DFT results

Task: estimate the r2SCAN with HSE06 band edges result for Li replacing Mg in SrMg₂S₃ (P3̄m1, #164) (remark: further charges may be stable).
Answer: N_unpaired (q = 0) 1 and N_unpaired (q = -1) 0.00